Calculated properties

## DyNiSi2 (Cmcm)
SCAN+rVV10 results
remark: not the ground state
density of states within about 0.2 eV of the Fermi level: 0.943 states/eV per atom
spin polarisation near the Fermi level: -62.48 %
largest spin moment on one atom: 4.725 μB

## AuTeSe4 (C2/m)
r2SCAN+rVV10 results
field gradient Vzz (Te): -94.7 ×10²¹ V/m²
field gradient's asymmetry (Te): 0.13

## V6PdAs (Pm-3)
r2SCAN+SOC results
orbital moments (spins along a, V): -0.003 μB
orbital moments (spins along a, Pd): 0.010 μB

## glassy Zr15.8La7.9Al7.2Hf5O64.2
r2SCAN+rVV10 results
remark: a learned potential made the glass
electronic dielectric constant: 4.15
static dielectric constant: 21.2

## RbMnP3O9 (R3)
r2SCAN+U shifted to the HSE06 gap results
refractive index at 589 nm (across c): 1.53
refractive index at 589 nm (along c): 1.51

## Ba2Co2Ge2C (P-1)
r2SCAN results
states at the Fermi level per eV per atom of its element (Ba 5d): 0.36
states at the Fermi level per eV per atom of its element (Co 3d): 0.66
states at the Fermi level per eV per atom of its element (Ge 4s): 0.013
states at the Fermi level per eV per atom of its element (Ge 4p): 0.39
states at the Fermi level per eV per atom of its element (C 2p): 0.18

## ruthenium monoboride (P63/mmc)
SOGGA results
formation energy: -0.20 eV per atom

## Mg2NiO3 (Immm)
r2SCAN+U results
magnetic moment: 0.00 μB per atom

## magnesium oxide (R-3m)
r2SCAN results
isochoric specific heat at 298 K: 0.914 J/(g K)

## CdCrPa2O8 (I-4)
r2SCAN results
electron effective mass: 7.60 electron masses

## C10H10Br2N2O3 (P-1)
r2SCAN+rVV10 results
elastic constant (C11): 27.0 GPa
elastic constant (C12): 10.0 GPa
elastic constant (C13): 12.4 GPa
elastic constant (C22): 13.9 GPa
elastic constant (C23): 8.6 GPa
elastic constant (C33): 18.5 GPa

## BaNiCuSi (P-3m1)
r2SCAN results
permittivity at 633 nm (ε1): -4.7
permittivity at 633 nm (ε2): 12